Ti2VMn5Co4Ge4 in P-42m was studied in DFT-r2SCAN, where its bulk modulus K equals 164 GPa. hexagonal BaAuZn intermetallic in P-6m2 was studied in DFT-r2SCAN, where its bulk modulus K equals 44 GPa. tetragonal Ti3Nb3C4N2 in P4mm was studied in PET-OMAD-S (machine-learned potential), where its bulk modulus K equals 267 GPa. tetragonal Pt5AlGa intermetallic in P4/mmm was studied in DFT-HSE06, where its bulk modulus K equals 207 GPa. Within DFT-r2SCAN, tetragonal CaCuGa2Al intermetallic in I-4m2 is found to have a bulk modulus K of 73 GPa. orthorhombic Mg8ZnIn2 intermetallic in Immm was studied in DFT-r2SCAN, where its bulk modulus K equals 44 GPa. Within DFT-r2SCAN, monoclinic zirconium nickel palladium antimonide Zr3Ni2Pd2Sb4 in Pm is found to have a bulk modulus K of 113 GPa. tetragonal Ca2TiS2Se2 in I4/mmm was studied in PET-OMat-S (machine-learned potential), where its bulk modulus K equals 60 GPa. W3Se2S14 in P1 was studied in r2SCAN+D4, where its bulk modulus K equals 27 GPa. Within DFT-r2SCAN, monoclinic zirconium titanium carbide ZrTi5C6 in C2/m is found to have a bulk modulus K of 254 GPa. Within DFT-r2SCAN, tetragonal lanthanum copper zinc germanide La2CuZn3Ge4 in P-4m2 is found to have a bulk modulus K of 85 GPa. Within DFT-r2SCAN, orthorhombic BaMg2In intermetallic in Cmcm is found to have a bulk modulus K of 30 GPa. Within DFT-r2SCAN, trigonal Sc9C2Bi3 in P-3m1 is found to have a bulk modulus K of 84 GPa. Within DFT-r2SCAN, monoclinic hafnium titanium nitride HfTi5N4 in C2/m is found to have a bulk modulus K of 216 GPa. Within DFT-r2SCAN, hexagonal strontium zinc germanide Sr2ZnGe3 in P6_3/mmc is found to have a bulk modulus K of 52 GPa. Measurements on TiO2 (P42/mnm) find a bulk modulus of 206 GPa (rutile). Within LAK, rutile (titanium dioxide) is found to have a bulk modulus K of 228 GPa.